Crystal & Symmetry & System & Theory & Remark & Result \\
\hline
scandium gallium sulfide (Sc₄GaS₂) & Cmcm & (023) surface plane & r²SCAN+rVV10 & - & work function 3.4 eV \\
AgZn₄Al₂ intermetallic & R3̄m & - & DFT (r2SCAN) & - & mean Bader basin volume (Ag) 16.7 Å³; mean Bader basin volume (Zn) 15.8 Å³; mean Bader basin volume (Al) 15.8 Å³ \\
rubidium manganese plutonium bromide (RbMnPuBr₆) & P3̄1c & - & r²SCAN+U+rVV10 & - & electron effective mass 35.00 electron masses \\
In2TeSe4 & I4/m & Sm on In's site, in the growth that favours it most & r²SCAN+rVV10 with HSE06 band edges & further charges may be stable & formation energy with Fermi level in mid gap 1.17 eV \\